Crystal, Space group, Functional, Formation energy per atom [eV/atom]
tetragonal MgCd2HgTe4, "I-42m, tetragonal", PBEsol, -0.43